First-principles data

Crystal & Symmetry & Theory & Result \\
\hline
CsRbSnCl6 & P312 & DFT-HSE06 & calculated least direct gap 4.38 eV; calculated band gap with spin-orbit coupling 4.37 eV; calculated least direct gap with spin-orbit coupling 4.38 eV \\
CuBeCr4S8 & F-43m & DFT-r2SCAN & formation energy -0.98 eV per atom \\